{"compound": "bcc Au", "method": "EAM (force field)", "unit cell volume (2 atoms) [Å³]": 34.51}
{"compound": "Li2MnFeO4", "space_group": "No. 119", "method": "PBE", "unit cell volume [Å³]": 143.3, "number of atoms in the cell": 16}
{"compound": "body-centered cubic V", "method": "PBEsol", "unit cell volume (2 atoms) [Å³]": 25.90, "volume per atom [Å³]": 12.95}
{"compound": "CaGa2Se4", "space_group": "No. 82", "method": "rev-vdW-DF2", "unit cell volume (Z = 2) [Å³]": 365.4}